| formula | symmetry | method | cell volume V [Å³] | number of atoms in the cell |
|---|---|---|---|---|
| CoB | Pnma | PET-OMat-S (machine-learned potential) | 62.15 | 8 |